compound, space group, system, theory, remark, result
Rb3PdH5 (rubidium palladium hydride), P4/mbm, interstitial lithium, r2SCAN with HSE06 band edges, further charges may be stable, unpaired electrons (charge +1) 0.00; unpaired electrons (charge 0) 1
SrVO2(SeO3)F, Pbca, "N on O's site, site 8c at 0.23 0.04 0.06", r2SCAN with HSE06 band edges, further charges may be stable, unpaired electrons (charge +3) 0.00; unpaired electrons (charge +1) 0.00; unpaired electrons (charge 0) 1; unpaired electrons (charge -1) 0.00
CaCo2O4, Pnma, "O vacancy, site 4c at 0.08 0.25 0.57", r2SCAN with HSE06 band edges, -, unpaired electrons (charge +1) 1; unpaired electrons (charge 0) 0.00; unpaired electrons (charge -1) 1
ordered Sr0.75Ca0.25HfO3, Pm, "substitutional nitrogen impurity at the oxygen site, direct coordinates 0.71 0.29 0.69, Wyckoff symbol 2c", r2SCAN with HSE06 band edges, further charges may be stable, unpaired electrons (charge +3) 2; unpaired electrons (charge +2) 1; unpaired electrons (charge 0) 1; unpaired electrons (charge -1) 0.00
Rb2CuTaSe4 (rubidium copper tantalum selenide), Fddd, substitutional nitrogen impurity at the selenium site, r2SCAN+rVV10 with HSE06 band edges, further charges may be stable, unpaired electrons (charge 0) 1; unpaired electrons (charge -1) 0.00
CaB4S7, Pmn21, "substitutional beryllium impurity at the boron site, Wyckoff 4b, (x, y, z) = (0.25, 0.17, 0.39)", r2SCAN with HSE06 band edges, further charges may be stable, unpaired electrons (charge 0) 1; unpaired electrons (charge -1) 0.00
monoclinic As2Se3, P21/c, interstitial cobalt, r2SCAN+rVV10 with HSE06 band edges, -, unpaired electrons (charge +1) 2; unpaired electrons (charge -1) 0.00
Mg2Al2Se5 (magnesium aluminum selenide), P-3m1, substitutional beryllium impurity at the aluminum site, r2SCAN+rVV10 with HSE06 band edges, further charges may be stable, unpaired electrons (charge 0) 1; unpaired electrons (charge -1) 0.00
rhombohedral β-CuSCN, -, sulfur interstitial, r2SCAN with HSE06 band edges, -, unpaired electrons (charge 0) 0.00; unpaired electrons (charge -1) 1; unpaired electrons (charge -2) 0.00
anti-CdCl2-type Cs2O, R-3m, O vacancy, r2SCAN+rVV10 with HSE06 band edges, further charges may be stable, unpaired electrons (charge +2) 0.00; unpaired electrons (charge +1) 1
AgNb3O8, Ibam, "Co on Nb's site, site 8j at 0.24 0.23 0", r2SCAN with HSE06 band edges, further charges may be stable, unpaired electrons (charge 0) 4; unpaired electrons (charge -1) 5; unpaired electrons (charge -2) 4; unpaired electrons (charge -3) 3
Mg3P2 (magnesium phosphide), Ia-3, "substitutional nitrogen impurity at the phosphorus site, at (0, 0, 0), Wyckoff 8a", r2SCAN with HSE06 band edges, -, unpaired electrons (charge +1) 1; unpaired electrons (charge 0) 0.00
Pb2ZrTiO6, P4mm, interstitial H, r2SCAN with HSE06 band edges, -, unpaired electrons (charge +1) 0.00; unpaired electrons (charge 0) 1; unpaired electrons (charge -1) 0.00
ZnAlON, Pmc21, nitrogen on the oxygen site, r2SCAN with HSE06 band edges, -, unpaired electrons (charge 0) 1; unpaired electrons (charge -1) 0.00
Bi6WO12 (bismuth tungsten oxide), R-3, "substitutional carbon impurity at the oxygen site, 18f site, fractional coordinates 0.04, 0.17, 0.88", r2SCAN+rVV10 with HSE06 band edges, further charges may be stable, unpaired electrons (charge +4) 0.00; unpaired electrons (charge +3) 1; unpaired electrons (charge +2) 0.00; unpaired electrons (charge -2) 0.00
HgZnS2, P-4m2, interstitial S, r2SCAN with HSE06 band edges, -, unpaired electrons (charge +1) 1; unpaired electrons (charge 0) 0.00